CdZnTeSe (R3m) was studied in r2SCAN+rVV10, where its m* of holes parallel to the (001) plane equals 0.38 m_e and its hole effective mass along the c axis equals 1.6 m_e.

Within DFT-r2SCAN, Y₆Ag₂N (P2₁/c) is found to have a number of electrons outside the atoms per formula unit of 0.66.

Within DFT-r2SCAN, Ca6PtO8 (Fm-3m) is found to have an energy above hull (E_hull) of 0.0 meV atom⁻¹, an E_coh per atom of 5.48 eV/atom, a D_calc of 4.44 g/cm3 and a ΔHf (incl. SOC) of -2.763 eV/atom.

Electrons in Ba2InAlO5 (P63/mmc) was studied in r2SCAN + SOC, where its thermopower S with 1e+18 carriers/cm³ at 600 K equals -490 μV K⁻¹, its thermopower S with 1e+19 carriers/cm³ at 600 K equals -295 μV K⁻¹ and its thermopower S with 1e+20 carriers/cm³ at 600 K equals -120 μV K⁻¹.

Within r2SCAN + SOC, FeCo₃ (Pnma) is found to have a spin magnetisation of 2.14 T.

K₃LaPr₂Te₆ (C2/m) was studied in r2SCAN+rVV10 (remark: 4f levels left out), where its calculated band gap equals 1.65 eV.

Within DFT-r2SCAN, a (301) slab of Sc₂TeS₂ (Fdd2) is found to have a specific surface energy of 0.46 J/m2.

Within DFT-r2SCAN, NdMgNi₄H₄ (Pmn2₁) is found to have a g(EF) of 0.20 per eV per atom.

Within DFT-r2SCAN, YbPtGa (Pnma) is found to have a g(EF) of 0.95 per eV per atom.

CsYCdBr₆ (P312) was studied in DFT-r2SCAN, where its r2SCAN band gap without spin-orbit coupling equals 4.01 eV.

LaCuGe (P6̄m2) was studied in WC (remark: without LO-TO splitting), where its ω_max(Γ) equals 228 cm⁻¹.

Within r2SCAN+rVV10, Co2SbTe2 (P63/mmc) is found to have a magnetic moment per atom of 0.00 Bohr magnetons per atom.

A (110) slab of cubic zinc selenide was studied in DFT-r2SCAN, where its specific surface energy equals 0.43 J/m2. When the (110) surface of ZnSe (F-43m) is measured, the surface energy is 0.6 J/m² ((110) face, fracture energy, fracture experiments).

Within DFT-r2SCAN, Hf₂CBi (P6₃/mmc) is found to have a cell volume per atom of 18.1 Å³ per atom.

Cs₃Ag₂CdF₉ (P3̄m1) was studied in DFT-r2SCAN, where its in-plane (ab) electron effective mass equals 1.1 m_e and its me*[001] equals 1.3 m_e.

KNa₄CuO₂S (P4/mmm) was studied in DFT-r2SCAN, where its Na NQCC (absolute value) equals 7.32 MHz, its highest nuclear quadrupole resonance frequency of sodium equals 3.67 MHz, its Cu-site Vzz equals -9.51 ×10²¹ V/m², its Cu quadrupolar asymmetry parameter ηQ equals 0.00, its Cu NQCC (absolute value) equals 50.6 MHz and its highest nuclear quadrupole resonance frequency of copper equals 25.3 MHz.

Within r2SCAN with HSE06 band edges, Cl on O's site in Te2O5 (P21) (site 2a at 0.12 0.35 0.49, in equilibrium with the phases into which the crystal would decompose) is found to have a formation energy (charge +1, Fermi level at VBM) of -0.22 eV and a formation energy (charge -1, Fermi level at VBM) of 4.96 eV.

Within r2SCAN+rVV10, C₄H₁₀N₈O₈ (P2₁/c) is found to have an energy above hull (E_hull) of 599 meV atom⁻¹, an E_coh per atom of 4.04 eV/atom and a D_calc of 1.90 g/cm3.

Hole-type charge carriers in tetragonal CsAuCl₃ perovskite (I4/mmm) was studied in HSE06 + SOC, where its thermopower S with 1e+18 carriers/cm³ at 900 K equals 420 μV K⁻¹, its thermopower S with 1e+19 carriers/cm³ at 900 K equals 444 μV K⁻¹, its thermopower S with 1e+20 carriers/cm³ at 900 K equals 254 μV K⁻¹ and its thermopower S with 1e+21 carriers/cm³ at 900 K equals 91 μV K⁻¹.

LiSrMgSn₂ (I4̄m2) was studied in DFT-r2SCAN, where its N(EF) with SOC equals 0.24 per eV per atom.

Sn₇OsSi₁₆O₄₈ (P2) was studied in DFT-HSE06, where its calculated band gap in the presence of spin-orbit coupling equals 2.13 eV.

Within DFT-r2SCAN, Fr₄ZnP₂ (R3̄m) is found to have a θD from the mean sound velocity of 101.6 K.

Rb₃VO(CO₃)(O₂)₂ (Cm) was studied in DFT-r2SCAN, where its bulk modulus B equals 29 GPa.

CaPd₉Sn₂ (P4/mmm) was studied in DFT-r2SCAN, where its G-modulus equals 44.5 GPa, its elastic modulus equals 121 GPa, its Poisson ratio (ν) equals 0.36, its D_calc equals 10.4 g/cm3, its bulk modulus −V(∂P/∂V) equals 141 GPa and its elastic anisotropy (universal index) equals 1.2.